DFT results

Ir4FeSi2 [R-3m, #166] by BLYP -> mean density of states in a window of roughly ±0.2 eV centred on EF 0.461 states/eV per atom, spin polarization near the Fermi level -25.43 %, maximum local spin moment 2.905 μ_B
Au2LaGe2 [I4/mmm, #139] by r²SCAN+D4 -> atomic volume 20.7 Å^3/atom
eta-Hf3N2 [R-3m, #166] by r2SCAN meta-GGA -> ρλ along the worst axis 23.6 ×10⁻¹⁶ Ω m²
C14H13BrN2OS [P-1, #2] by r²SCAN+rVV10 -> average C Bader charge 0.17 e, average H Bader charge 0.12 e, average O Bader charge -1.23 e, average N Bader charge -1.31 e, average S Bader charge -0.03 e, average Br Bader charge -0.07 e